Calculated properties

Crystal & Symmetry & Functional & Remark & Energy of mixing from Mn and Fe in the Pm-3n structure [meV/atom] \\
\hline
Fe$_3$Mn$_5$ & R32 & MEAM (force field) & doubtful: the cell and its end members may not have kept one structure & -37.17 \\